{"formula": "TaMo", "sg": "P4/nmm", "xc": "PBEsol", "cell volume V [Å³]": 65.43, "number of atoms in the cell": 4}